Computed values

DFT (r2SCAN) predicts that Mg₂AuGa (space group Fm3̄m) has a reflectance (450 nm) of 88 %, a reflectance (550 nm) of 91 %, a reflectance (633 nm) of 91 % and a reflectance (650 nm) of 92 %.

r2SCAN+rVV10 predicts that BaZn₂SnBi (space group P4/nmm) has a reflectance (450 nm) of 56 %, a reflectance (550 nm) of 58 %, a reflectance (633 nm) of 57 % and a reflectance (650 nm) of 57 %.

DFT (r2SCAN) predicts that Co₈Al (space group I4/mmm) has a reflectance (450 nm) of 58 %, a reflectance (550 nm) of 63 %, a reflectance (633 nm) of 66 % and a reflectance (650 nm) of 65 %.

DFT (r2SCAN) gives Sc3Zn2In4 (space group C2/m) a reflectance (450 nm) of 48 %, a reflectance (550 nm) of 50 %, a reflectance (633 nm) of 52 % and a reflectance (650 nm) of 52 %.

DFT (r2SCAN) predicts that Nb₂Se₃ (space group P2₁/m) has a reflectance (450 nm) of 38 %, a reflectance (550 nm) of 38 %, a reflectance (633 nm) of 39 % and a reflectance (650 nm) of 39 %.

DFT (r2SCAN) gives AgPdO(AsO₄) (space group C2/c) a reflectance (450 nm) of 19 %, a reflectance (550 nm) of 25 %, a reflectance (633 nm) of 33 % and a reflectance (650 nm) of 35 %.

DFT (r2SCAN) predicts that BaNiSn (space group Pnma) has a reflectance (450 nm) of 36 %, a reflectance (550 nm) of 40 %, a reflectance (633 nm) of 42 % and a reflectance (650 nm) of 42 %.

r2SCAN+rVV10 gives BaTiTe₃ (space group C222₁) a reflectance (450 nm) of 33 %, a reflectance (550 nm) of 34 %, a reflectance (633 nm) of 35 % and a reflectance (650 nm) of 35 %.

DFT (r2SCAN) gives BaIr2P2 (space group C2/c) a reflectance (450 nm) of 38 %, a reflectance (550 nm) of 41 %, a reflectance (633 nm) of 48 % and a reflectance (650 nm) of 48 %.

DFT (r2SCAN) predicts that Ca₂La₂Ru (space group P4/mmm) has a reflectance (450 nm) of 48 %, a reflectance (550 nm) of 59 %, a reflectance (633 nm) of 60 % and a reflectance (650 nm) of 60 %.

DFT (r2SCAN) predicts that ThTl (space group Pbcm) has a reflectance (450 nm) of 56 %, a reflectance (550 nm) of 61 %, a reflectance (633 nm) of 63 % and a reflectance (650 nm) of 63 %.

DFT (r2SCAN) gives NbCo4In (space group F-43m) a reflectance (450 nm) of 57 %, a reflectance (550 nm) of 55 %, a reflectance (633 nm) of 57 % and a reflectance (650 nm) of 58 %.

DFT (r2SCAN) gives Sc₄Ni₂Ir (space group R3̄m) a reflectance (450 nm) of 46 %, a reflectance (550 nm) of 39 %, a reflectance (633 nm) of 46 % and a reflectance (650 nm) of 48 %.

DFT (r2SCAN) predicts that Eu3BeO5 (space group Pnma) has a reflectance (450 nm) of 14 %, a reflectance (550 nm) of 14 %, a reflectance (633 nm) of 14 % and a reflectance (650 nm) of 13 %.

DFT (r2SCAN) predicts that YMgPtAg (space group F-43m) has a reflectance (450 nm) of 32 %, a reflectance (550 nm) of 55 %, a reflectance (633 nm) of 68 % and a reflectance (650 nm) of 70 %.

DFT (r2SCAN) gives SrZrPd2 (space group P4/mmm) a reflectance (450 nm) of 42 %, a reflectance (550 nm) of 51 %, a reflectance (633 nm) of 57 % and a reflectance (650 nm) of 58 %.

r2SCAN+rVV10 predicts that La₆CP₂Se₃ (space group C2/m) has a reflectance (450 nm) of 27 %, a reflectance (550 nm) of 25 %, a reflectance (633 nm) of 20 % and a reflectance (650 nm) of 19 %.

DFT (r2SCAN) gives Ti2Ir9Zn (space group P4/mmm) a reflectance (450 nm) of 66 %, a reflectance (550 nm) of 63 %, a reflectance (633 nm) of 59 % and a reflectance (650 nm) of 58 %.

DFT (r2SCAN) gives Zr2RhIrGe2 (space group Pmc21) a reflectance (450 nm) of 48 %, a reflectance (550 nm) of 48 %, a reflectance (633 nm) of 52 % and a reflectance (650 nm) of 53 %.

DFT (r2SCAN) gives Sr2Ir4Ga3Ge (space group P-4m2) a reflectance (450 nm) of 56 %, a reflectance (550 nm) of 59 %, a reflectance (633 nm) of 59 % and a reflectance (650 nm) of 58 %.

DFT (r2SCAN) gives ScNi₂B (space group P6₂22) a reflectance (450 nm) of 53 %, a reflectance (550 nm) of 50 %, a reflectance (633 nm) of 53 % and a reflectance (650 nm) of 54 %.

DFT (r2SCAN) gives Sc₄NiAu₂Zn (space group R3̄m) a reflectance (450 nm) of 39 %, a reflectance (550 nm) of 39 %, a reflectance (633 nm) of 41 % and a reflectance (650 nm) of 42 %.

r2SCAN+rVV10 gives Y₂RhBi (space group P2₁/m) a reflectance (450 nm) of 45 %, a reflectance (550 nm) of 46 %, a reflectance (633 nm) of 49 % and a reflectance (650 nm) of 49 %.

r2SCAN+rVV10 gives Ba₃Au₂Bi₄ (space group C2/m) a reflectance (450 nm) of 44 %, a reflectance (550 nm) of 48 %, a reflectance (633 nm) of 46 % and a reflectance (650 nm) of 46 %.

DFT (r2SCAN) gives Chevrel-phase LuMo₆Se₈ a reflectance (450 nm) of 43 %, a reflectance (550 nm) of 44 %, a reflectance (633 nm) of 46 % and a reflectance (650 nm) of 44 %.

DFT (r2SCAN) predicts that RhCu₃Al₆ (space group Pnnm) has a reflectance (450 nm) of 60 %, a reflectance (550 nm) of 62 %, a reflectance (633 nm) of 54 % and a reflectance (650 nm) of 54 %.

DFT (r2SCAN) predicts that Ca₃Pd₇P₄ (space group C2/m) has a reflectance (450 nm) of 41 %, a reflectance (550 nm) of 43 %, a reflectance (633 nm) of 45 % and a reflectance (650 nm) of 45 %.

DFT (r2SCAN) predicts that Sc₄CuGaO (space group Cmcm) has a reflectance (450 nm) of 49 %, a reflectance (550 nm) of 52 %, a reflectance (633 nm) of 55 % and a reflectance (650 nm) of 55 %.

DFT (r2SCAN) gives CaSc₂ (space group P4/nmm) a reflectance (450 nm) of 42 %, a reflectance (550 nm) of 59 %, a reflectance (633 nm) of 62 % and a reflectance (650 nm) of 62 %.

DFT (r2SCAN) predicts that Y₃Pt₇Si₄ (space group C2/m) has a reflectance (450 nm) of 48 %, a reflectance (550 nm) of 45 %, a reflectance (633 nm) of 45 % and a reflectance (650 nm) of 46 %.

DFT (r2SCAN) gives ScMg₅Ga₆ (space group Immm) a reflectance (450 nm) of 67 %, a reflectance (550 nm) of 71 %, a reflectance (633 nm) of 76 % and a reflectance (650 nm) of 76 %.

r2SCAN+U predicts that BaNdCo2O5 (space group P4/mmm) has a reflectance (450 nm) of 14 %, a reflectance (550 nm) of 14 %, a reflectance (633 nm) of 11 % and a reflectance (650 nm) of 11 %.